AsCuFeSb (space group No. 156) was studied in DFT (PBE), where its unit cell volume (4 atoms) equals 68.91 Å³. Within PET-OMat-S (machine-learned potential), Li2RbSe4Sr (space group No. 107) is found to have a unit cell volume (Z = 2) of 402.6 Å³. Sc2Ru3Fe3C2 (space group P-4m2) was studied in revPBE, where its unit cell volume (Z = 1) equals 126.9 Å³ and its volume per atom equals 12.69 Å³. Within r2SCAN+SOC, H6RuSr2 (space group No. 225) is found to have a volume of the conventional unit cell (Z = 4) of 437.4 Å³ and a volume per atom of 12.15 Å³. Ag7Al7F32HTc (space group No. 1) was studied in r2SCAN meta-GGA, where its volume of the conventional unit cell equals 603.8 Å³, its number of formula units Z equals 1 and its volume per atom equals 12.58 Å³. Ge2Mg (space group No. 166) was studied in r2SCAN meta-GGA, where its volume of the conventional unit cell (hexagonal axes) equals 186.9 Å³ and its number of formula units Z equals 3. Within DFT-LDA, Au4In7Sn (space group No. 215) is found to have a volume of the unit cell (Z = 1) of 272.4 Å³. Within DFT (PBEsol), AsCuN2 (space group No. 122) is found to have a volume of the conventional unit cell (16 atoms) of 177.8 Å³. AuPt2Zn (space group No. 123) was studied in PET-OMat-S (machine-learned potential), where its volume of the conventional unit cell (4 atoms) equals 62.61 Å³ and its volume per atom equals 15.65 Å³. As2BaCu4 (space group No. 166) was studied in r2SCAN meta-GGA, where its unit-cell volume (hexagonal axes) equals 375.5 Å³, its number of atoms in the cell equals 21 and its volume per atom equals 17.88 Å³. Within DFT (PBEsol), CaGaPt (space group No. 62) is found to have a volume of the conventional unit cell of 232.9 Å³ and a number of atoms in the cell of 12. Within DFT (PBE), 2H-silver indium oxide (space group No. 194) is found to have a conventional cell volume (Z = 2) of 122.9 Å³ and a volume per atom of 15.36 Å³. Within r2SCAN+rVV10, ZrS2 (zirconium disulfide) (space group No. 186) is found to have a volume of the unit cell of 138.6 Å³, a number of formula units Z of 2 and a volume per atom of 23.11 Å³. Within r2SCAN meta-GGA, antifluorite potassium hexachloroplatinate is found to have a volume of the conventional unit cell (36 atoms) of 941.0 Å³ and a volume per atom of 26.14 Å³. Within r2SCAN meta-GGA, Cu2MgSiSe3S (space group Cm) is found to have a unit-cell volume of 335.7 Å³ and a number of atoms in the cell of 16. Within r2SCAN meta-GGA, Cd3SeTe2 (space group No. 8) is found to have a unit cell volume of 793.4 Å³ and a number of atoms in the cell of 24. AsSiTa (space group No. 129) was studied in r2SCAN meta-GGA, where its unit-cell volume (Z = 2) equals 96.48 Å³. Within PET-OMat-S (machine-learned potential), TiRu2IrAl2 (space group Cmmm) is found to have a conventional cell volume of 167.8 Å³, a number of atoms in the cell of 12 and a volume per atom of 13.99 Å³. Within optB86b-vdW, Cl3NORu (space group No. 63) is found to have a cell volume (24 atoms) of 487.9 Å³ and a volume per atom of 20.33 Å³. Within r2SCAN meta-GGA, B9Ru14 (space group No. 174) is found to have a cell volume of 751.4 Å³, a number of formula units Z of 3 and a volume per atom of 10.89 Å³. CdIn2P4Sn (space group No. 121) was studied in r2SCAN meta-GGA, where its unit cell volume (Z = 2) equals 410.1 Å³ and its volume per atom equals 25.63 Å³. Ge3La4SiZn4 (space group No. 5) was studied in HSE12, where its conventional cell volume equals 552.4 Å³ and its number of atoms in the cell equals 24. Within r2SCAN meta-GGA, NaNdS2 (space group No. 166) is found to have a unit cell volume (hexagonal axes, 12 atoms) of 293.6 Å³ and a volume per atom of 24.47 Å³. Ba7Ca8O16Sn (space group No. 6) was studied in r2SCAN0, where its unit cell volume (Z = 1) equals 561.0 Å³ and its volume per atom equals 17.53 Å³. Within r2SCAN meta-GGA, As3NSc4 (space group No. 221) is found to have a unit cell volume of 148.2 Å³ and a number of formula units Z of 1. Within optB88-vdW, RbAuCl4 (space group P21/c) is found to have a volume of the conventional unit cell (Z = 4) of 700.3 Å³. Within r2SCAN meta-GGA, ClNNd2 (space group No. 194) is found to have a volume of the unit cell of 164.5 Å³ and a number of formula units Z of 2. Al3CoIr2Ti3 (space group No. 189) was studied in HISS, where its unit cell volume equals 130.1 Å³ and its number of formula units Z equals 1. Within DFT (PBE), Cr3Ga (space group Pm-3n) is found to have a unit-cell volume (Z = 2) of 96.80 Å³. Within DFT (PBEsol), AlGaPSb (space group No. 160) is found to have a conventional cell volume (hexagonal axes, 12 atoms) of 293.8 Å³. As2Cs2SeSn2 (space group No. 12) was studied in r2SCAN+rVV10, where its conventional cell volume equals 510.7 Å³ and its number of atoms in the cell equals 14. Within HISS, Ir2MgSn2 (space group No. 164) is found to have a cell volume V of 91.92 Å³ and a number of formula units Z of 1.